TaRuAu [I4mm], (110) surface, 4.7 Å film by WC -> computed band-gap energy 0.00 eV
monoclinic CuCo$_{7}$Nb$_{3}$Ti [Cm], neutral Nb vacancy (V$_\text{Nb}$) (next to 9 Co, 3 Cu, 3 Nb and 1 Ti), 36-atom cell, from the pure elements by LDA (remark: doubtful: it includes the strain energy of another functional's geometry) -> formation enthalpy 2.50 eV
kappa-phase Mo$_{4}$Hf$_{9}$B by r²SCAN -> hafnium 5d density of states at the Fermi energy per eV per hafnium atom 0.51, molybdenum 4d density of states at the Fermi energy per eV per molybdenum atom 0.52, boron 2p density of states at the Fermi energy per eV per boron atom 0.30
MgZnGa6 [P4/mmm] by HSE06 -> mean density of states in a window of roughly ±0.4 eV centred on E$_{F}$ 0.331 states/eV per atom
tetragonal SnGa$_{5}$In$_{8}$ [I$\bar{4}$] by r²SCAN -> plasma energy 5.92 eV, √⟨v_F²⟩ 8.69 ×10⁵ m/s, ρλ 13.3 ×10⁻¹⁶ Ω m², minimum plasma energy ħω_p 5.83 eV, max. plasma freq. 6.10 eV, ρλ product along the best axis 12.7 ×10⁻¹⁶ Ω m²
monoclinic VSe$_{4}$ [C2/c] by r2SCAN+rVV10 -> energy above the convex hull 5 meV/atom, energy of cohesion 3.66 eV/atom, ρ$_{calc}$ 4.98 g/cc
pyrochlore Pt$_{2}$Nd$_{2}$O$_{7}$, mobile holes (h⁺) by r2SCAN with spin–orbit coupling (remark: The undoped crystal's own electrons and holes change the coefficient by 10 μV/K or more up to 10¹⁸ per cm³ at 900 K, and the second set's often at heavier doping and lower temperature too. Those values hang on the gap, and on giving electrons and holes the same relaxation time. r2SCAN usually makes a gap too narrow. In the DFT code and without spin-orbit coupling, HSE06 gives these bands a gap of 2.67 eV; The holes are so heavy that they may hop rather than move in bands, which the calculation assumes) -> S (600 K, doping 1e+18 cm⁻³) 837 μV K⁻¹, S (600 K, doping 1e+19 cm⁻³) 639 μV K⁻¹, S (600 K, doping 1e+20 cm⁻³) 440 μV K⁻¹, S (600 K, doping 1e+21 cm⁻³) 242 μV K⁻¹
LaIn3S6 [P21/m] by r²SCAN -> 11 component of the elastic stiffness tensor in Voigt notation 111 GPa, 12 component of the elastic stiffness tensor in Voigt notation 58.4 GPa, 13 component of the elastic stiffness tensor in Voigt notation 49.1 GPa, 22 component of the elastic stiffness tensor in Voigt notation 133 GPa, 23 component of the elastic stiffness tensor in Voigt notation 37.2 GPa, 33 component of the elastic stiffness tensor in Voigt notation 90.6 GPa